Calculations on orthorhombic CuPtCa [Imma, #74] with DFT-r2SCAN yield a C11 of 166 GPa, a C12 of 64.2 GPa, a C13 of 92.6 GPa, a C22 of 213 GPa, a C23 of 79.0 GPa and a C33 of 161 GPa.
With DFT-r2SCAN, we obtain for pyrochlore gadolinium titanate a C11 of 349 GPa, a C12 of 128 GPa and a C44 of 105 GPa.
With DFT-r2SCAN, we obtain for orthorhombic CoAsTe [Pmn2_1, #31] a C44 of 108 GPa, a C55 of 64.8 GPa and a C66 of 94.6 GPa.
With DFT-r2SCAN, we obtain for BaSr2Ga2 [P4/mbm] a C11 of 30.5 GPa, a C12 of 29.6 GPa, a C13 of 10.7 GPa, a C33 of 41.6 GPa, a C44 of 14.8 GPa and a C66 of 19.2 GPa.
With DFT-r2SCAN, we obtain for triclinic Cu5Ba10O17 [P-1, #2] a C24 of 9.1 GPa, a C25 of 4.6 GPa, a C26 of 1.7 GPa, a C34 of 6.7 GPa, a C35 of -0.3 GPa and a C36 of -5.1 GPa.
With DFT-r2SCAN, we obtain for Ti3NbZn2 [P4/mmm] a C11 of 136 GPa, a C12 of 107 GPa, a C13 of 88.4 GPa, a C33 of 162 GPa, a C44 of 61.0 GPa and a C66 of 86.9 GPa.
With DFT-r2SCAN, we obtain for YPd5Te [P4/mmm] a C11 of 160 GPa, a C12 of 105 GPa, a C13 of 118 GPa, a C33 of 150 GPa, a C44 of 54.0 GPa and a C66 of 43.6 GPa.
With DFT-r2SCAN, we obtain for monoclinic cesium dihydrogen phosphate (CsH2PO4) [P2_1, #4] a C46 of -2.0 GPa.
With DFT-r2SCAN, we obtain for trigonal AuCuBa6 [P-31c, #163] a C11 of 22.2 GPa, a C12 of 7.2 GPa, a C13 of 7.4 GPa, a C33 of 23.8 GPa, a C44 of 7.7 GPa and a C15 of -0.4 GPa.
Calculations on triclinic CaGa2Se4O12 [P-1, #2] with DFT-r2SCAN yield a C44 of 41.8 GPa, a C55 of 39.5 GPa, a C66 of 38.2 GPa, a C14 of -5.8 GPa, a C15 of 0.2 GPa and a C16 of 7.2 GPa.
With DFT-r2SCAN, we obtain for tetragonal Sn3Ca5F [I4/mcm, #140] a C11 of 82.5 GPa, a C12 of 19.4 GPa, a C13 of 28.3 GPa, a C33 of 61.2 GPa, a C44 of 29.7 GPa and a C66 of 30.7 GPa.
With DFT-r2SCAN, we obtain for cubic Cr3Mo3C [Fd-3m, #227] a C11 of 400 GPa, a C12 of 125 GPa and a C44 of 114 GPa.
Calculations on monoclinic Pd2BaS4 [P2_1/m, #11] with DFT-r2SCAN yield a C11 of 86.5 GPa, a C12 of 42.8 GPa, a C13 of 43.5 GPa, a C22 of 97.6 GPa, a C23 of 32.6 GPa and a C33 of 64.6 GPa.
Calculations on triclinic Tl2GeS3 [P-1, #2] with r2SCAN+rVV10 yield a C45 of -0.6 GPa, a C46 of 0.5 GPa and a C56 of -0.3 GPa.
With DFT-r2SCAN, we obtain for triclinic Zn2La13 [P-1, #2] a C24 of 0.2 GPa, a C25 of 1.6 GPa, a C26 of -0.5 GPa, a C34 of 1.6 GPa, a C35 of -7.0 GPa and a C36 of 1.2 GPa.
With DFT-r2SCAN, we obtain for orthorhombic Pd3La2Si [Pmm2, #25] a C11 of 90.7 GPa, a C12 of 73.3 GPa, a C13 of 60.4 GPa, a C22 of 137 GPa, a C23 of 106 GPa and a C33 of 149 GPa.
Calculations on tetragonal AlPd3Sr2Ge4 [P-4m2, #115] with DFT-r2SCAN yield a C11 of 132 GPa, a C12 of 51.9 GPa, a C13 of 73.7 GPa, a C33 of 132 GPa and a C66 of 25.0 GPa.
With DFT-r2SCAN, we obtain for Sc2O2(SeO3) [P21/c] a C11 of 138 GPa, a C12 of 52.2 GPa, a C13 of 55.3 GPa, a C22 of 165 GPa, a C23 of 68.1 GPa and a C33 of 213 GPa.
With DFT-r2SCAN, we obtain for CoRh2Se6 [C2/m] a C11 of 230 GPa, a C12 of 61.0 GPa, a C13 of 63.0 GPa, a C22 of 172 GPa, a C23 of 51.8 GPa and a C33 of 137 GPa.
With DFT-r2SCAN, we obtain for Ti5Te [Cmmm] a C11 of 130 GPa, a C12 of 75.2 GPa, a C13 of 120 GPa, a C22 of 183 GPa, a C23 of 65.1 GPa and a C33 of 133 GPa.
Calculations on monoclinic LaAs2P [Pm, #6] with DFT-r2SCAN yield a C46 of -3.0 GPa.
With r2SCAN+U, we obtain for rhombohedral NiMgF6 [R-3, #148] a C15 of -9.8 GPa.
With DFT-r2SCAN, we obtain for triclinic Hf2Ba5N6 [P-1, #2] a C11 of 108 GPa, a C12 of 39.6 GPa, a C13 of 41.2 GPa, a C22 of 118 GPa, a C23 of 42.3 GPa and a C33 of 91.4 GPa.
With r2SCAN+U and HSE06, we obtain for Ca4MgNi3Si8O24 [C2] a C46 of 2.1 GPa.